DFT results

r2SCAN run on Pd9Sn2Sb (space group P4/mmm) finished: hyperbolic spectral bandwidth Δ(ħω) = 0.00 eV, average interband ε₂ between 800 and 2500 nm = 39
r2SCAN+rVV10 run on Ni5SnTe2 (space group I4/mmm) finished: hyperbolic spectral bandwidth Δ(ħω) = 0.00 eV, average interband ε₂ between 800 and 2500 nm = 38
HSE06 run on SrZr(PO4)2 (space group P-1), La_Sr (remark: further charges may be stable) finished: donor level (0/1+) above E_v = 5.41 eV, donor level (0/1+) below E_c = 0.69 eV
r2SCAN+D3(BJ) run on Cd2SrWO6 (space group C2/m) finished: formation energy per atom = -2.10 eV atom⁻¹
r2SCAN+rVV10 run on ZrRhPdAl (space group I-4m2), (100) face, film thickness 8.3 Å finished: DOS within ~0.2 eV of E_F = 0.590 states/eV per atom
r2SCAN run on MnFeSi2 (space group P2_1) finished: K_0 = 199 GPa
r2SCAN run on Eu2Pd3Si (space group R-3m) finished: μ_0M_s = 1.46 T, spin polarization of the density of states at the Fermi level = 44 %
r2SCAN run on α-Al2O3 (space group R-3c), Zr_Al–Ge_Al pair (remark: some electrons of Ge_Al–Zr_Al(-3) may be the host's own; some electrons of Ge_Al–Zr_Al(-4) may be the host's own; Ge_Al–Zr_Al(-4) may not be converged; the host may rearrange around Ge_Al–Zr_Al(-4)) finished: transition level (4−/3−) above E_v = 7.26 eV
r2SCAN run on Sc2Co (space group I4/mmm) finished: electric field gradient V_zz at Sc = 0.04 ×10²¹ V/m², electric field gradient V_zz at Co = 0.64 ×10²¹ V/m², asymmetry parameter of the electric field gradient at Co = 0.00, absolute value of eQV_zz/h at the cobalt nucleus = 6.46 MHz, position of the highest-frequency peak in the cobalt NQR spectrum = 1.39 MHz
r2SCAN run on LiH2C5O4 (space group P-1) finished: elastic tensor component C24 = -10.3 GPa, elastic tensor component C25 = -6.0 GPa, elastic tensor component C26 = 1.6 GPa, elastic tensor component C34 = -16.7 GPa, elastic tensor component C35 = -14.1 GPa, elastic tensor component C36 = 6.6 GPa
HSE06 run on YCu2O4 (space group C2/c), (111) face, Cu-terminated, with O beneath, from the bulk band edges finished: surface electron affinity = 4.10 eV
PBEsol run on InGeTe3 (space group R-3) (remark: without LO-TO splitting) finished: highest Γ-point phonon frequency = 274 1/cm
PET-MAD-S 1.6 (machine-learned potential) run on HgSn2ZnTe4 (space group C2/m) (remark: without LO-TO splitting) finished: highest Γ-point phonon frequency = 131 1/cm
r2SCAN+rVV10 run on film of TaSi2(10-10) on In2Ge2O7(010) finished: shortest distance across the interface = 1.80 Å, interfacial dipole = -0.45 eV
r2SCAN+rVV10 shifted to the HSE06 gap run on RbGeSbBr6 (space group P312) finished: RI (long-wavelength limit) = 2.12, high-frequency dielectric constant ε_∞ = 4.50, n(589 nm) = 2.25, Δn (long-wavelength limit) = 0.028, double refraction for 589 nm light = 0.043, V-number = 11
PET-OMat-S (machine-learned potential) run on stannite-type Ag2ZnGeSe4 finished: volume per atom = 25.7 Å³/atom